Task: estimate the r²SCAN result for Mn2Pd6Pt (C2/m) (remark: metallic, and in good metals electrons carry most of the heat).
Answer: K/μ 2.95, longitudinal wave speed c_L 4.60 km/s, shear sound velocity 2.22 km/s, Debye-averaged speed of sound 2.49 km/s, θ_D 302 K and minimum lattice thermal conductivity κ_min 0.83 W/m-K

Task: estimate the r²SCAN result for GdLuO₃ (Pnma, No. 62).
Answer: K/μ 2.16, longitudinal wave speed c_L 5.30 km/s, shear sound velocity 2.84 km/s, Debye-averaged speed of sound 3.17 km/s, θ_D 394 K and minimum lattice thermal conductivity κ_min 1.1 W/m-K

Task: estimate the r²SCAN result for VZnGa₂ (I4̄m2, No. 119) (remark: metallic, and in good metals electrons carry most of the heat).
Answer: K/μ 1.54, longitudinal wave speed c_L 5.53 km/s, shear sound velocity 3.26 km/s, Debye-averaged speed of sound 3.62 km/s, θ_D 443 K and minimum lattice thermal conductivity κ_min 1.1 W/m-K

Q: What does r2SCAN+U give for Sr₄CoSbO₈ (Cmmm, No. 65)?
A: The K/μ is 1.84, the longitudinal wave speed c_L is 6.00 km/s, the shear sound velocity is 3.37 km/s, the Debye-averaged speed of sound is 3.75 km/s, the θ_D is 463 K and the minimum lattice thermal conductivity κ_min is 1.2 W/m-K.

Task: estimate the r²SCAN result for CrVSe₃ (P2₁/m, No. 11).
Answer: K/μ 1.56, longitudinal wave speed c_L 4.44 km/s, shear sound velocity 2.61 km/s, Debye-averaged speed of sound 2.90 km/s, θ_D 316 K and minimum lattice thermal conductivity κ_min 0.72 W/m-K

Task: estimate the r2SCAN+U result for NdNiB5O10 (P21/c).
Answer: K/μ 1.99, longitudinal wave speed c_L 7.91 km/s, shear sound velocity 4.34 km/s, Debye-averaged speed of sound 4.84 km/s, θ_D 689 K and minimum lattice thermal conductivity κ_min 2.1 W/m-K

Task: estimate the r²SCAN result for LaTa₂O₆ (C2/m, No. 12) (remark: metallic, and in good metals electrons carry most of the heat).
Answer: K/μ 2.18, longitudinal wave speed c_L 5.41 km/s, shear sound velocity 2.89 km/s, Debye-averaged speed of sound 3.23 km/s, θ_D 397 K and minimum lattice thermal conductivity κ_min 1.1 W/m-K

Task: estimate the r2SCAN+U result for Ca₂Ni₂O₅ (Pbam, No. 55) (remark: metallic, and in good metals electrons carry most of the heat).
Answer: K/μ 2.22, longitudinal wave speed c_L 6.53 km/s, shear sound velocity 3.46 km/s, Debye-averaged speed of sound 3.87 km/s, θ_D 516 K and minimum lattice thermal conductivity κ_min 1.5 W/m-K

Task: estimate the r²SCAN result for LaYCuSi₃ (Fmmm, No. 69) (remark: metallic, and in good metals electrons carry most of the heat).
Answer: K/μ 1.37, longitudinal wave speed c_L 6.16 km/s, shear sound velocity 3.75 km/s, Debye-averaged speed of sound 4.14 km/s, θ_D 453 K and minimum lattice thermal conductivity κ_min 1.0 W/m-K

Q: What does r²SCAN give for Ti₂Fe (Cmcm, No. 63) (remark: metallic, and in good metals electrons carry most of the heat)?
A: The K/μ is 1.58, the longitudinal wave speed c_L is 5.98 km/s, the shear sound velocity is 3.51 km/s, the Debye-averaged speed of sound is 3.89 km/s, the θ_D is 476 K and the minimum lattice thermal conductivity κ_min is 1.2 W/m-K.

Q: What does r2SCAN+rVV10 give for ScTaS₄ (C2/m, No. 12)?
A: The K/μ is 1.41, the longitudinal wave speed c_L is 4.03 km/s, the shear sound velocity is 2.44 km/s, the Debye-averaged speed of sound is 2.69 km/s, the θ_D is 290 K and the minimum lattice thermal conductivity κ_min is 0.65 W/m-K.

Task: estimate the r²SCAN result for ScRh4Ga3 (R-3m) (remark: metallic, and in good metals electrons carry most of the heat).
Answer: K/μ 2.40, longitudinal wave speed c_L 5.57 km/s, shear sound velocity 2.88 km/s, Debye-averaged speed of sound 3.23 km/s, θ_D 397 K and minimum lattice thermal conductivity κ_min 1.1 W/m-K

Task: estimate the r²SCAN result for Pt₂CuAu (C2/m, No. 12) (remark: metallic, and in good metals electrons carry most of the heat).
Answer: K/μ 3.73, longitudinal wave speed c_L 4.01 km/s, shear sound velocity 1.78 km/s, Debye-averaged speed of sound 2.01 km/s, θ_D 243 K and minimum lattice thermal conductivity κ_min 0.69 W/m-K

Task: estimate the r²SCAN result for K₃Na₃Nb₈O₁₅(PO₄)₅ (R32, No. 155).
Answer: K/μ 1.89, longitudinal wave speed c_L 6.81 km/s, shear sound velocity 3.80 km/s, Debye-averaged speed of sound 4.23 km/s, θ_D 533 K and minimum lattice thermal conductivity κ_min 1.4 W/m-K

Task: estimate the r2SCAN+rVV10 result for BaNi (P6₃/mmc, No. 194) (remark: metallic, and in good metals electrons carry most of the heat).
Answer: K/μ 3.43, longitudinal wave speed c_L 2.41 km/s, shear sound velocity 1.11 km/s, Debye-averaged speed of sound 1.25 km/s, θ_D 117 K and minimum lattice thermal conductivity κ_min 0.26 W/m-K

Q: What does r²SCAN give for Mg₄Au₃ (R3̄m, No. 166) (remark: metallic, and in good metals electrons carry most of the heat)?
A: The K/μ is 2.04, the longitudinal wave speed c_L is 3.79 km/s, the shear sound velocity is 2.07 km/s, the Debye-averaged speed of sound is 2.31 km/s, the θ_D is 257 K and the minimum lattice thermal conductivity κ_min is 0.62 W/m-K.

Task: estimate the r2SCAN+U result for BiCrO₃ (bismuth chromite) (Pnma, No. 62).
Answer: K/μ 2.18, longitudinal wave speed c_L 5.91 km/s, shear sound velocity 3.16 km/s, Debye-averaged speed of sound 3.53 km/s, θ_D 463 K and minimum lattice thermal conductivity κ_min 1.3 W/m-K

Q: What does r²SCAN give for Ca₇Al₁₀ (R3̄m, No. 166) (remark: metallic, and in good metals electrons carry most of the heat)?
A: The K/μ is 1.51, the longitudinal wave speed c_L is 6.24 km/s, the shear sound velocity is 3.70 km/s, the Debye-averaged speed of sound is 4.10 km/s, the θ_D is 421 K and the minimum lattice thermal conductivity κ_min is 0.90 W/m-K.

Q: What does r2SCAN+U give for K2Co(SeO3)2 (C2/m)?
A: The K/μ is 2.07, the longitudinal wave speed c_L is 5.00 km/s, the shear sound velocity is 2.71 km/s, the Debye-averaged speed of sound is 3.02 km/s, the θ_D is 366 K and the minimum lattice thermal conductivity κ_min is 0.96 W/m-K.

Task: estimate the r²SCAN result for Hf4PdAl (I422) (remark: metallic, and in good metals electrons carry most of the heat).
Answer: K/μ 5.21, longitudinal wave speed c_L 3.69 km/s, shear sound velocity 1.44 km/s, Debye-averaged speed of sound 1.63 km/s, θ_D 180 K and minimum lattice thermal conductivity κ_min 0.50 W/m-K

Q: What does r²SCAN give for Sr2AgGa3Al4 (P-4m2) (remark: metallic, and in good metals electrons carry most of the heat)?
A: The K/μ is 1.65, the longitudinal wave speed c_L is 4.88 km/s, the shear sound velocity is 2.82 km/s, the Debye-averaged speed of sound is 3.13 km/s, the θ_D is 337 K and the minimum lattice thermal conductivity κ_min is 0.76 W/m-K.

Q: What does r²SCAN give for Ti₃Cu₄Al₂ (P3̄m1, No. 164) (remark: metallic, and in good metals electrons carry most of the heat)?
A: The K/μ is 2.16, the longitudinal wave speed c_L is 6.14 km/s, the shear sound velocity is 3.28 km/s, the Debye-averaged speed of sound is 3.67 km/s, the θ_D is 454 K and the minimum lattice thermal conductivity κ_min is 1.2 W/m-K.

Task: estimate the r2SCAN+rVV10 result for La₄B₂CI₅ (C2/m, No. 12) (remark: metallic, and in good metals electrons carry most of the heat).
Answer: K/μ 1.92, longitudinal wave speed c_L 3.00 km/s, shear sound velocity 1.67 km/s, Debye-averaged speed of sound 1.86 km/s, θ_D 174 K and minimum lattice thermal conductivity κ_min 0.35 W/m-K

Task: estimate the r²SCAN result for Ti₅Ta₄W₂ (P1̄, No. 2) (remark: metallic, and in good metals electrons carry most of the heat).
Answer: K/μ 3.76, longitudinal wave speed c_L 4.31 km/s, shear sound velocity 1.91 km/s, Debye-averaged speed of sound 2.16 km/s, θ_D 249 K and minimum lattice thermal conductivity κ_min 0.68 W/m-K